Calculated properties

compound; symmetry; system; theory; remark; result
Fm-3m Au(111) on P63/mmc Hf3Al3C5(0001); -; -; r²SCAN+rVV10; -; "work of separation 3.21 J m-2; closest atomic contact across the interface 2.46 angstrom; work function of the film minus that of the substrate 2.03 eV"
alpha-alumina; R-3c, no. 167; Ni interstitial defect (Ni_{i}), under the most favorable growth conditions for the defect; r²SCAN with HSE06 band edges; -; "E_form at the VBM (q = +4) -4.19 eV; E_form at the VBM (q = +3) -3.70 eV; E_form at the VBM (q = +2) -2.71 eV; E_form at the VBM (q = +1) 1.94 eV; E_form at the VBM (q = 0) 7.76 eV; E_form at the VBM (q = -1) 15.69 eV"
diamond cubic Si; Fd-3m; C on Si's site next to interstitial Na; DFT-r2SCAN; the host may rearrange around C_Si–Na_i(-1); (+/−) thermodynamic transition level above the valence band edge 0.61 eV
Ru4Zn2Si3; I4/mmm, no. 139; -; DFT-r2SCAN; -; "calculated density 8.95 g cm⁻³; energy relative to competing phases 26 meV/atom; energy of cohesion 5.17 eV per atom; DOS(EF) 0.36 per eV per atom"